{"compound": "Bi2O2Se", "space_group": "I4/mmm", "method": "DFT-LDA", "unit cell volume (10 atoms) [Å³]": 183.1}
{"compound": "Cs2AlGaS4", "space_group": "C2", "method": "GGA-PBEsol", "volume of the conventional unit cell [Å³]": 482.5, "number of formula units Z": 2}
{"compound": "TiNiPtAl", "space_group": "F-43m", "method": "HSE06 hybrid DFT", "conventional cell volume [Å³]": 221.6, "number of formula units Z": 4}
{"compound": "Hf2Al", "space_group": "P63/mmc", "method": "rev-vdW-DF2", "conventional cell volume [Å³]": 118.6, "number of atoms in the cell": 6}